Simulation summary

Crystal & Symmetry & Case & Method & Remark & Result \\
\hline
double perovskite La2ZnIrO6 & - & (010) facet, 8.6 Å thin film & HSE06 & - & maximum local spin moment 0.568 Bohr magnetons \\
NaPaN2 & R-3m & - & r²SCAN shifted to the HSE06 gap & - & absorption threshold for vertical transitions at α = 1 μm⁻¹ 3.94 eV; computed E$_{onset}$ − E$_g$ 0.44 eV; absorption threshold for vertical transitions at α = 10 μm⁻¹ 4.07 eV; direct-transition absorption coefficient α(589 nm) 0.00 per μm; photovoltaic efficiency limit of a 0.5 μm film from direct optical transitions 0.1 % \\
Li$_5$TaO$_5$ & C2/m, no. 12 & cobalt dopant on a lithium site ($\mathrm{Co_{Li}}$), site 4i at 0.29 0 0.15 & r²SCAN with HSE06 band edges & - & E$_{CBM}$ - E(+4/+3) 4.96 eV; E(+3/+2) - E$_{VBM}$ 0.95 eV; E$_{CBM}$ - E(+3/+2) 4.42 eV; E(+2/+1) - E$_{VBM}$ 2.02 eV; E$_{CBM}$ - E(+2/+1) 3.34 eV \\
Co$_2$PdSe$_6$ & C2/m, no. 12 & - & r²SCAN+rVV10 & - & DOS at E$_F$ 0.33 per eV per atom \\
K$_2$CrMoN$_4$ & P1, no. 1 & - & r2SCAN & - & electron mass 5° off the [101] direction 0.75 m_e; electron mass 18° off the [1$\bar{1}$0] direction 0.89 m_e; electron mass 19° off the [11$\bar{1}$] direction 1.2 m_e \\
PtRhO$_4$ & P2/m, no. 10 & - & HSE06 & - & maximum absolute site-projected moment within Rh spheres 0.48 Bohr magnetons; maximum absolute site-projected moment within O spheres 0.10 Bohr magnetons \\
Y$_3$Co$_4$Ga$_2$ & C2/m, no. 12 & - & r2SCAN & - & average volume per atom 18.3 Å³ per atom \\
La$_2$ScS$_3$ & P$\bar{3}$m1, no. 164 & - & r2SCAN & - & real part of the dielectric constant at a wavelength of 633 nm -3.8; ε″(633 nm) 2.7 \\
Mg$_2$Ga$_2$S$_5$ & - & ultrathin sheet & HISS & - & computed electronic band gap 3.08 eV \\
Sc6Pt5 & Immm & - & r2SCAN & - & elastic tensor component C$_{44}$ 47.2 GPa; elastic tensor component C$_{55}$ 33.4 GPa; elastic tensor component C$_{66}$ 51.0 GPa \\
Ag$_5$Al & P4/mmm, no. 123 & - & EAM (force field) & - & lowest zone-center optical phonon frequency (negative if imaginary) 51.51 cm-1 \\
MnCo7 & Im-3m & (211) surface & r2SCAN & - & E$_{surf}$ 2.64 J/m2 \\
SrCu$_5$P$_3$ & Cmcm, no. 63 & - & r2SCAN & - & formation energy -0.42 eV per atom \\
Zr$_5$Pt$_2$Au$_3$In$_3$Sn$_2$(011) slab & Imm2, no. 44 & - & r2SCAN & may be polar & E$_{surf}$ 1.81 J/m2 \\
Sr$_2$MgPt & Cmcm, no. 63 & - & r2SCAN & - & electric field gradient V$_{zz}$ at Sr 4.15 ×10²¹ V/m²; asymmetry parameter of the electric field gradient at Sr 0.09; size of the Sr NMR quadrupolar coupling C$_Q$ 30.6 MHz; highest NQR transition frequency for Sr 5.10 MHz; electric field gradient V$_{zz}$ at Mg 1.07 ×10²¹ V/m²; asymmetry parameter of the electric field gradient at Mg 0.88 \\
Sr4MnTi3O12 & Im-3m & - & r²SCAN+U & - & bulk-to-shear modulus ratio 1.52; longitudinal wave velocity 8.21 km/s; transverse elastic wave velocity v$_t$ 4.86 km/s; average speed of sound 5.39 km/s; Debye temperature θ$_D$ 706 K; amorphous limit of the lattice thermal conductivity 1.9 W m⁻¹ K⁻¹ \\